Calculated properties

rhombohedral KYS₂ [R3̄m, rhombohedral], at T = 600 K / r2SCAN+rVV10 / wavenumber below which modes carry 50% of the heat in a polycrystal with 100 nm grains 84 cm⁻¹ / wavenumber below which modes carry 90% of the heat in a polycrystal with 100 nm grains 164 cm⁻¹